Simulation summary

Formula; Symmetry; System; Theory; Result
Ta2FeCoPt4; Cmmm, #65; -; r2SCAN; "D(E) averaged from about 0.2 eV below to about 0.2 eV above E_F 0.479 states/eV per atom; spin polarization P close to the Fermi level -46.96 %; maximum atom-resolved spin moment 2.707 Bohr magnetons"
4H-Ag; P63/mmc, #194; under uniaxial strain of +2.4% in the [11-20] direction, other dimensions fixed; r2SCAN; "D(E) averaged from about 0.2 eV below to about 0.2 eV above E_F 0.269 states/eV per atom; avg. Fermi velocity v_F 14.12 10⁵ m/s; ΔE vs. the undeformed cell 4.390 meV/atom; tension-positive uniaxial stress 3.189 GPa"
Sc2ZrN3; Immm, #71; under uniaxial strain of -1.5% in the [010] direction, other dimensions fixed; MN15-L; D(E) averaged from about 0.2 eV below to about 0.2 eV above E_F 0.173 states/eV per atom
WMnFeAl; F-43m, #216; -; AM05; "D(E) averaged from about 0.2 eV below to about 0.2 eV above E_F 0.260 states/eV per atom; avg. Fermi velocity v_F 2.226 10⁵ m/s"
Nb5Ir; Cmmm, #65; -; PBEsol; "D(E) averaged from about 0.2 eV below to about 0.2 eV above E_F 0.725 states/eV per atom; G_VRH 74.66 GPa; Hill-averaged Young's modulus 200.7 GPa; polycrystalline Poisson's ratio ν (Hill average) 0.344; speed of sound (longitudinal, polycrystalline) 5.391 km s⁻¹; polycrystalline transverse sound velocity 2.628 km s⁻¹"
LaZn2Ge2; C2/m; -; OFR2; D(E) averaged from about 0.2 eV below to about 0.2 eV above E_F 0.393 states/eV per atom
NiAs-type TiSe; -; (11-20) plane strained biaxially by +2%, remaining dimensions unchanged; r2SCAN; "D(E) averaged from about 0.2 eV below to about 0.2 eV above E_F 0.625 states/eV per atom; ΔE vs. the undeformed cell 12.03 meV/atom; ⟨σ_∥⟩ (tension positive) 5.415 GPa"
NbAu2; P6/mmm, #191; (10-10) surface plane, 4.0 Å thick; r²SCAN+SOC; D(E) averaged from about 0.2 eV below to about 0.2 eV above E_F 1.345 states/eV per atom